Computed values

magnesioferrite (magnesium ferrite) by r2SCAN+U shifted to the HSE06 gap → zero-frequency electronic refractive index 2.05, high-frequency dielectric constant ε∞ 4.19, 589 nm refractive index 2.13, Abbe number Vd 16, direct-transition absorption onset at α = 1 × 10⁴ cm⁻¹ 3.13 eV, theoretical offset of the absorption onset above the band gap 0.20 eV [experiment: refractive index 2.35 (spinel, at 589 nm)]
CeCs2PbSe4 [P2/m] by r2SCAN+rVV10 shifted to the HSE06 gap → zero-frequency electronic refractive index 2.57, high-frequency dielectric constant ε∞ 6.59, 589 nm refractive index 2.65, long-wavelength birefringence 0.345, Δn at 589 nm 0.276, direct-transition absorption onset at α = 1 × 10⁴ cm⁻¹ 1.56 eV
SrLaAuSe3 [P21/m] by r2SCAN+rVV10 shifted to the HSE06 gap → zero-frequency electronic refractive index 2.71, high-frequency dielectric constant ε∞ 7.37, 589 nm refractive index 2.91, long-wavelength birefringence 0.204, Δn at 589 nm 0.277, direct-transition absorption onset at α = 1 × 10⁴ cm⁻¹ 0.99 eV
Cu2Li2O6Te [C2/m] by r2SCAN shifted to the HSE06 gap → zero-frequency electronic refractive index 1.90, high-frequency dielectric constant ε∞ 3.62, 589 nm refractive index 1.95, long-wavelength birefringence 0.280, Δn at 589 nm 0.333, Abbe number Vd 23
As2CdCs2K2 [R-3m] by r2SCAN+rVV10 shifted to the HSE06 gap → zero-frequency electronic refractive index 2.35, high-frequency dielectric constant ε∞ 5.51, 589 nm refractive index 3.06, long-wavelength birefringence 0.549, Δn at 589 nm 1.054, direct-transition absorption onset at α = 1 × 10⁴ cm⁻¹ 2.06 eV
CdLiO2Rb [C2/m] by r2SCAN shifted to the HSE06 gap → zero-frequency electronic refractive index 1.85, high-frequency dielectric constant ε∞ 3.43, 589 nm refractive index 1.94, long-wavelength birefringence 0.095, Δn at 589 nm 0.130, direct-transition absorption onset at α = 1 × 10⁴ cm⁻¹ 2.72 eV
rock-salt rubidium chloride [Fm-3m] by r2SCAN+rVV10 shifted to the HSE06 gap → zero-frequency electronic refractive index 1.54, high-frequency dielectric constant ε∞ 2.38, 589 nm refractive index 1.56, Abbe number Vd 51, direct-transition absorption onset at α = 1 × 10⁴ cm⁻¹ 6.36 eV, theoretical offset of the absorption onset above the band gap 0.01 eV [experiment: refractive index 1.465 (at 10000 nm), electronic permittivity 2.18 (rock-salt, 300 K)]
PbSiH2F8 [C2/m] by r2SCAN+rVV10 shifted to the HSE06 gap → zero-frequency electronic refractive index 1.52, high-frequency dielectric constant ε∞ 2.31, 589 nm refractive index 1.53, long-wavelength birefringence 0.071, Δn at 589 nm 0.073, Abbe number Vd 61
CaV4O4(PO4)4 [P-1] by r2SCAN+U shifted to the HSE06 gap → zero-frequency electronic refractive index 2.14, high-frequency dielectric constant ε∞ 4.59, 589 nm refractive index 2.29, long-wavelength birefringence 0.271, Δn at 589 nm 0.321, direct-transition absorption onset at α = 1 × 10⁴ cm⁻¹ 2.54 eV
Au2Te3Zr [C2/m] by r2SCAN+rVV10 shifted to the HSE06 gap → zero-frequency electronic refractive index 3.94, high-frequency dielectric constant ε∞ 15.5, 589 nm refractive index 4.10, long-wavelength birefringence 0.292, Δn at 589 nm 0.382, direct-transition absorption onset at α = 1 × 10⁴ cm⁻¹ 0.77 eV
KCoVSe3 [P21/m] by r2SCAN shifted to the HSE06 gap → zero-frequency electronic refractive index 3.12, high-frequency dielectric constant ε∞ 9.73, 589 nm refractive index 2.65, long-wavelength birefringence 1.077, Δn at 589 nm 0.302, direct-transition absorption onset at α = 1 × 10⁴ cm⁻¹ 1.10 eV
Cl4CsKTl2 [P2/m] by r2SCAN+rVV10 shifted to the HSE06 gap → zero-frequency electronic refractive index 1.80, high-frequency dielectric constant ε∞ 3.24, 589 nm refractive index 1.84, long-wavelength birefringence 0.006, Δn at 589 nm 0.007, Abbe number Vd 26